Simulation summary

At the r²SCAN+rVV10 level, monoclinic Sr4PbI4 (#12) shows a mean on site force constant (Sr) of 56 N/m, a mean on site force constant (Pb) of 88 N/m and a mean on site force constant (I) of 32 N/m.
At the r²SCAN level, AgZnPS4 (I-4) shows a mean on site force constant (Ag) of 50 N/m, a mean on site force constant (Zn) of 102 N/m, a mean on site force constant (P) of 351 N/m and a mean on site force constant (S) of 161 N/m.
According to r²SCAN, monoclinic BaI2·2H2O (#15) has a mean on site force constant (Ba) of 59 N/m, a mean on site force constant (O) of 549 N/m, a mean on site force constant (H) of 266 N/m and a mean on site force constant (I) of 35 N/m.
At the r²SCAN level, orthorhombic ordered Cd0.5Zn0.5S (#33) shows a mean on site force constant (Cd) of 97 N/m, a mean on site force constant (Zn) of 107 N/m and a mean on site force constant (S) of 139 N/m.
According to r²SCAN, BaCa2In6O12 (P-6) has a mean on site force constant (Ba) of 109 N/m, a mean on site force constant (Ca) of 133 N/m, a mean on site force constant (In) of 260 N/m and a mean on site force constant (O) of 162 N/m.
At the r²SCAN+rVV10 level, MgZn2Te3 (Cc) shows a mean on site force constant (Mg) of 85 N/m, a mean on site force constant (Zn) of 84 N/m and a mean on site force constant (Te) of 114 N/m.
At the r²SCAN+U level, Co2O(PO4) (I41/amd) shows a mean on site force constant (Co) of 214 N/m, a mean on site force constant (P) of 940 N/m and a mean on site force constant (O) of 296 N/m.
According to r²SCAN, orthorhombic YCuZrS4 (#74) has a mean on site force constant (Y) of 155 N/m, a mean on site force constant (Cu) of 47 N/m, a mean on site force constant (Zr) of 157 N/m and a mean on site force constant (S) of 122 N/m.